First-principles data

[r²SCAN] ScZr2Pt9 (space group P4/mmm): shear modulus of elasticity = 106 GPa, Young's modulus (Y) = 276 GPa, Poisson coefficient = 0.30, ρ = 17.1 g/cm^3, K = 234 GPa, universal anisotropy index A^U = 0.34
[r²SCAN] La6ZnSi2 (space group Immm): shear modulus of elasticity = 21.6 GPa, Young's modulus (Y) = 54.4 GPa, Poisson coefficient = 0.26, ρ = 5.80 g/cm^3, K = 37.1 GPa
[r²SCAN] TiCrC2 (space group P6_3/mmc): shear modulus of elasticity = 192 GPa, Young's modulus (Y) = 461 GPa, Poisson coefficient = 0.20, ρ = 5.65 g/cm^3, K = 256 GPa, universal anisotropy index A^U = 0.05
[r²SCAN] CuMnS4 (space group P2_1/c): shear modulus of elasticity = 39.2 GPa, Young's modulus (Y) = 100 GPa, Poisson coefficient = 0.28, ρ = 3.98 g/cm^3, K = 74.9 GPa, universal anisotropy index A^U = 0.15
[r2SCAN+U] Ni2Ge3O8 (space group P2_1/c): shear modulus of elasticity = 63 GPa, Young's modulus (Y) = 162 GPa
[r²SCAN] V14MoAl (space group P4/mmm): shear modulus of elasticity = 36.0 GPa, Young's modulus (Y) = 99.8 GPa, Poisson coefficient = 0.39, ρ = 6.42 g/cm^3, K = 145 GPa, universal anisotropy index A^U = 1.4
[r²SCAN] V5Ru3 (space group Cmmm): shear modulus of elasticity = 115 GPa, Young's modulus (Y) = 297 GPa, Poisson coefficient = 0.29, ρ = 8.75 g/cm^3, K = 237 GPa, universal anisotropy index A^U = 0.25
[r2SCAN+U] Li4Mn2Si3O10 (space group C2/c): shear modulus of elasticity = 45 GPa, Young's modulus (Y) = 115 GPa
[r²SCAN] Ag5Se2S (space group Imm2): shear modulus of elasticity = 9.7 GPa, Young's modulus (Y) = 27.3 GPa, Poisson coefficient = 0.40, ρ = 6.91 g/cm^3, K = 45.3 GPa, universal anisotropy index A^U = 0.84
[r²SCAN] Cr3GeC2 (space group P6_3/mmc): shear modulus of elasticity = 90.4 GPa, Young's modulus (Y) = 226 GPa, Poisson coefficient = 0.25, ρ = 6.41 g/cm^3, K = 151 GPa, universal anisotropy index A^U = 0.01
[r²SCAN] WFe4Pt5 (space group P4/mmm): shear modulus of elasticity = 105 GPa, Young's modulus (Y) = 273 GPa, Poisson coefficient = 0.30, ρ = 16.2 g/cm^3, K = 231 GPa, universal anisotropy index A^U = 0.68
[r²SCAN] YIr2Zn3 (space group P6/mmm): shear modulus of elasticity = 47.7 GPa, Young's modulus (Y) = 129 GPa, Poisson coefficient = 0.35, ρ = 11 g/cm^3, K = 149 GPa, universal anisotropy index A^U = 1.5
[r²SCAN] NaBaInTeO6 (space group P-6c2): shear modulus of elasticity = 34 GPa, Young's modulus (Y) = 93 GPa
[r2SCAN+U] BiNiO(AsO4) (space group P-1): shear modulus of elasticity = 40.9 GPa, Young's modulus (Y) = 104 GPa, Poisson coefficient = 0.27, ρ = 6.71 g/cm^3, K = 73.1 GPa, universal anisotropy index A^U = 1.3
[r²SCAN] LiBiZn7Sn3O16 (space group P2): shear modulus of elasticity = 60 GPa, Young's modulus (Y) = 158 GPa
[r²SCAN] TbPd2Si (space group Pnma): shear modulus of elasticity = 51.0 GPa, Young's modulus (Y) = 136 GPa, Poisson coefficient = 0.33, ρ = 9.46 g/cm^3, K = 136 GPa, universal anisotropy index A^U = 0.18